Calculated properties

crystal & space group & system & experimental value & functional & remark & result \\
\hline
Ca3Au2Ge & Cmmm & - & - & DFT-r2SCAN & - & imaginary dielectric function ε$_2$ (interband only) at 0.5 eV 77; imaginary dielectric function ε$_2$ (interband only) at 0.75 eV 39; imaginary dielectric function ε$_2$ (interband only) at 1 eV 25; imaginary dielectric function ε$_2$ (interband only) at 1.25 eV 19; imaginary dielectric function ε$_2$ (interband only) at 1.5 eV 14; imaginary dielectric function ε$_2$ (interband only) at 2 eV 9.2 \\
TaVC & P31m, No. 157 & - & - & DFT-PBEsol & - & c$_{33}$ 461.1 GPa; c$_{44}$ 146.0 GPa; isotropic Poisson ratio (VRH) 0.278; longitudinal sound velocity v$_l$ (polycrystalline) 6.423 km s⁻¹; transverse elastic wave velocity in the polycrystal 3.561 km s⁻¹; Θ$_D$ (elastic) 513.7 K \\
Bi$_4$FeS$_7$ & C2/m, No. 12 & - & - & DFT-r2SCAN & - & mean-field ordering temperature 127 K; Curie–Weiss temperature -47 K; spin-wave bandwidth 22 meV \\
AlTi & Cmme, No. 67 & - & AlTi (L10 (γ), P4/mmm): formation enthalpy = -75.3 kJ/mol (298 K) & mBEEF & doubtful: it includes the strain energy of another functional's geometry & E$_{form}$ -0.19 eV per atom \\
NbV$_3$O$_4$(PO$_4$)$_4$ & I4, No. 79 & temperature: 300 & - & Boltzmann equation in the hybrid HSE06 & relaxed again to a c axis 10% longer than its try's & direction-averaged lattice thermal conductivity κ$_{lat}$ at 300 K from the HSE06 phonon BTE 3.00 W/(m·K); mean frequency-normalised phonon linewidth at 300 K from HSE06 Boltzmann transport 3.25 %; coherence (tunnelling) conductivity normalised to total κ$_L$ at 300 K (HSE06 + BTE) 19.30 % \\
hafnon (hafnium orthosilicate) & - & aluminum–aluminum defect pair (Al$_{\mathrm{Si}}$–Al$_{\mathrm{Si}}$) & - & DFT-HSE06 & the host may rearrange around Al_Si–Al_Si(+2); shallow levels aren't counted & most positive stable charge state 2 e \\
VMn$_4$Ga$_3$ & P4/mmm, No. 123 & - & - & DFT-r2SCAN & - & free-carrier plasma energy without interband screening 4.18 eV; smallest principal value of unscreened ħω_p 2.37 eV; lowest plasmon energy 15.57 eV; plasmonic FOM (−Re ε/Im ε) at 633 nm 0.04; solar absorptance of an opaque sample 44 %; light transmittance τ$_v$ of a 10 nm layer 25 % \\
CsAgNiCl6 & P312 & - & - & r2SCAN+U+rVV10 & - & n-type DOS effective mass 13 m0; 300 K effective density of conduction-band states N$_C$ 1.2e+21 per cm³; spacing of the two lowest conduction bands in the spin channel of the CBM 0.03 eV; hole effective mass m$_h$* 6.4 m0; hole density-of-states effective mass 12 m0; 300 K effective density of valence-band states N$_V$ 1e+21 per cm³ \\
CuCo3S8 & R-3 & - & - & DFT-r2SCAN & - & site-projected magnetic moment of Cu -0.21 Bohr magnetons; site-projected magnetic moment of Co 0.90 Bohr magnetons \\
Rb$_4$SrCd$_3$F$_{12}$ & Im$\bar{3}$m, No. 229 & - & - & DFT-r2SCAN & - & average electron effective mass 0.52 m0 \\
LaIrAs & I41md & - & electron–phonon coupling constant = 0.58 & PBEsol with spin–orbit coupling & - & plasma energy ħω_p 2.9 eV; Fermi-surface rms of the electron group velocity 0.34 ×10⁶ m/s; density of states at the Fermi level for both spins 0.57 per eV per atom; EPC constant λ 0.84; transport e-ph coupling strength (λ$_{tr}$) 0.93; phonon energy at 50% of the integrated transport EPC strength λ$_{tr}$ 8.8 meV \\
RhAsTe & P2$_1$/c, No. 14 & - & - & MACE-MPA-0 (machine-learned potential) & - & G$_H$ 53.72 GPa; isotropic Young's modulus in the Voigt–Reuss–Hill (VRH) scheme 138.7 GPa; isotropic Poisson ratio (VRH) 0.291; longitudinal sound velocity v$_l$ (polycrystalline) 4.763 km s⁻¹; transverse elastic wave velocity in the polycrystal 2.585 km s⁻¹; Θ$_D$ (elastic) 311.1 K \\
SrSbS$_2$F & Pnma, No. 62 & - & - & HSE06+D3 & - & magnetic moment 0.00 μB per atom \\
Ba2Ni3O8 & C2/m & at 300 K & - & r2SCAN+U & - & frequency ω at which the normalized cumulative κ$_L$ of 100 nm grains reaches 50% 88 cm^-1; frequency ω at which the normalized cumulative κ$_L$ of 100 nm grains reaches 90% 299 cm^-1 \\
Ca$_3$IrSi$_3$ & Cmcm, No. 63 & - & - & DFT-r2SCAN & - & imaginary dielectric function ε$_2$ (interband only) at 3 eV 9.0; imaginary dielectric function ε$_2$ (interband only) at 5 eV 8.2 \\
CaPdBi & F$\bar{4}$3m, No. 216 & (110) surface plane, 11.8-Å-thick slab & - & DFT-PBEsol & - & electron work function 3.65 eV \\
Rb2PdF6 & Fm-3m & interstitial F & - & r2SCAN with HSE06 band edges & - & number of singly occupied orbitals in the 0 charge state 1; number of singly occupied orbitals in the -1 charge state 0.00 \\
ordered Hf$_{0.2}$Zr$_{0.8}$S$_{0.6}$Se$_{1.4}$ & P3m1, No. 156 & - & - & r2SCAN+D3(BJ) & - & lowest zone-center optical phonon frequency (negative if imaginary) 13.44 cm^-1 \\
hcp ruthenium metal & - & substitutional zirconium (Zr$_{\mathrm{Ru}}$), 1/36 substitution & - & DFT-r2SCAN & - & substitution energy -0.24 eV \\
MgCr$_5$Se$_8$ & F$\bar{4}$3m, No. 216 & absolute temperature 300 K & - & DFT-r2SCAN & - & force from third-order IFCs as % of that from second-order IFCs at classical thermal displacements 19; 100 × τ$_{4ph}$⁻¹/τ$_{total}$⁻¹ for heat-carrying modes 8; coherences' conductivity κ$_C$ as a percentage of total lattice thermal conductivity 5 \\
PdAgZn3 & P21/m & - & - & DFT-r2SCAN & - & unscreened plasma frequency 7.44 eV; root-mean-square Fermi velocity 11.2 ×10⁵ m/s; interconnect figure of merit ρλ 10.2 ×10⁻¹⁶ Ω m²; smallest principal plasma frequency 5.54 eV; largest principal plasma frequency 8.41 eV; best-axis ρλ 8.06 ×10⁻¹⁶ Ω m² \\
CsCuScF$_6$ & Imma, No. 74 & - & - & r2SCAN+U & - & 5p-projected electron count per Cs site in the occupied bands 6.0; normalized first moment of the occupied Cs 5p projected density of states about the VBM -6.12 eV; 3d-projected electron count per Cu site in the occupied bands 9.1; normalized first moment of the occupied Cu 3d projected density of states about the VBM -2.83 eV; 3d-projected electron count per Sc site in the occupied bands 1.0; normalized first moment of the occupied Sc 3d projected density of states about the VBM -3.76 eV \\
Ba2Au4Zn3In & P-4m2 & - & - & DFT-r2SCAN & - & lightness (L*) 84; CIELAB a* (+ red, − green) 1; CIELAB b* -1; colour coordinate C* (CIELAB) 2 \\
Fe$_3$Co$_2$ & I4/mmm, No. 139 & (001) surface plane, 14.1-Å-thick slab & - & PBEsol+DMFT & - & highest long-lived on-site d-electron moment in the paramagnetic (PM) phase 2.747 Bohr magnetons; maximum instantaneous local moment of a d shell 2.893 Bohr magnetons \\